Simulation summary

formula	symmetry	functional	energy of mixing from CdTe and CdS in the F-43m structure [meV/atom]
cubic ordered CdTe0.75S0.25	P-43m	LDA	26.53